First-principles data

- orthorhombic La4N3F (space group No. 65): r²SCAN elastic stiffness constant C44 50.7 GPa, elastic stiffness constant C55 75.5 GPa, elastic stiffness constant C66 48.8 GPa
- triclinic C9H13AgBr2N4S (space group No. 2): HSE calculated bandgap 4.14 eV
- tetragonal Cr3MnGa2 (space group No. 99), ISPIN = 1: r²SCAN modulus of rigidity 116 GPa, elastic modulus 295 GPa
- CdMoF6 (space group R-3): r2SCAN+U nearest-neighbour bond length d(Mo–F) 1.97 Å, nearest-neighbour bond length d(Cd–F) 2.23 Å